First-principles data

Crystal; Space group; Functional; Result
Zn7S5SeTe; R3m; HSE; unit cell volume (hexagonal axes, 42 atoms) 908.1 Å³
Mo₂S₃; P2₁/m, no. 11; r2SCAN+rVV10; "unit cell volume 164.7 Å³; number of atoms in the cell 10; volume per atom 16.47 Å³"
HfGeSi₂O₈; I4̄m2, no. 119; MACE-MPA-0+D3(BJ) (machine-learned potential); "cell volume V 242.5 Å³; number of atoms in the cell 24"
SrCuAs; P213; r²SCAN; "cell volume (Z = 4) 280.1 Å³; volume per atom 23.34 Å³"
Hf₃Fe₈Ga; R3m, no. 160; r²SCAN; "conventional cell volume (hexagonal axes, Z = 3) 503.6 Å³; volume per atom 13.99 Å³"
U₂Ru₃Al; P6₃/mmc, no. 194; r²SCAN; unit cell volume (12 atoms) 200.9 Å³
GeS₂-II; -; SOGGA; unit-cell volume (12 atoms) 275.1 Å³
SrInAlSe4; P4/nbm; r2SCAN+D3(BJ)-ATM; unit cell volume (14 atoms) 397.6 Å³